First-principles data

an optimally tuned hybrid (PBE-based, with a spin-orbit correction) predicts that ZnGa2GeN4 [Pmn2_1, no. 31] has an offset of the lowest direct gap above the band gap, calculated with the optimally tuned hybrid of 0.00 eV.
an optimally tuned hybrid (PBE-based) gives Si2BP [I-42d, no. 122] an offset of the lowest direct gap above the band gap, calculated with the optimally tuned hybrid of 0.00 eV, a SR exact-exchange weight from optimal tuning of 19.6 % and a spread of the Wannier function used for tuning of 1.90 Å².